Calculated properties

Formula & Symmetry & Case & Functional & Theoretical band gap [eV] & observed \\
\hline
Ir2Zn3 & P-3m1 & - & optB88-vdW & 0.0 & - \\
Cs5As2At & I4/mcm & - & r2SCAN+rVV10 & 0.4 & - \\
CsGdCdS3 & Cmcm & - & HSE06 & 3.7 & - \\
BaMg2Ag2Ga2 & R-3m & (10-11) surface, 3.9 Å film & r2SCAN+SOC & 0.0 & - \\
ordered Ga0.75Al0.25N & I-42m & -1.5% uniaxial strain along [001] & B1WC & 3.5 & Ga0.75Al0.25N (alloy, amorphous): optical gap 4.1 eV (film, from transmission cutoff near 300 nm, UV-visible transmission) \\
Sr2Pt4Zn3Ge & P-4m2 & - & r2SCAN & 0.0 & - \\
Zn2MnBr6 & Ibam & - & HSE06 & 4.6 & - \\
Ba2SrMgO & P4/mmm & - & r2SCAN+rVV10 & 0.0 & - \\
Au2RhIn & P4/mmm & - & HSE06 & 0.0 & - \\
PbPo & Fm-3m & (001) surface, 16.4 Å film & HSE12s & 0.7 & - \\
ScAlCO & R-3m & - & DD-r2SCANH & 1.3 & - \\
C34H28N4 & C2/m & - & PBEsol+D3(BJ) & 0.9 & - \\